First-principles data

At the r²SCAN+U level, Mn2ZrNbO8 (space group Cmmm) shows a lightness in the CIE L*a*b* color space of 56, a redness (a*) of -7, a yellowness (b*) of 3 and a colour coordinate C* (CIELAB) of 8.